## MnGeI4 [C2/m], (40-1) facet
r2SCAN+rVV10 results
surface energy γ: 0.20 J m⁻²

## Ni2PtS4 [Imma]
r²SCAN results
bulk resistivity times mean free path along the axis where the product is largest: 35.7 ×10⁻¹⁶ Ω m²
spin polarization of the current: 100 %

## Ga7AlAs7Sb [R3m]
GGA-PBEsol results
lowest ω_opt(Γ) (< 0 if imaginary): 28.34 cm-1
Tr(κL)/3 at 300 K: 19.76 W/(m K)
κL perpendicular to c at 300 K: 22.85 W/(m K)
κL along the c axis at 300 K: 13.56 W/(m K)
isotopically pure lattice thermal conductivity κ_pure at 300 K, averaged over x, y and z: 20.07 W/(m K)

## Li2Ti6O13 [C2/m], H interstitial defect (H_{i})
r2SCAN with HSE06 band edges results
300 K emission peak width (FWHM) for capture of a VBM hole by the 0 charge state: 0.63 eV